Computed values

## Sc2Mg3 (space group R-3m)
r²SCAN results
permittivity at 633 nm (ε1): -15
permittivity at 633 nm (ε2): 17

## trigonal Sr2HgIn3 (space group P3m1)
r²SCAN results
formation energy: -0.58 eV/atom